Simulation summary

1. PdAl2Te4 in I4/m, temperature: 300: r2SCAN+rVV10 r2SCAN BTE lattice thermal conductivity along c at 300 K 6.57 W/mK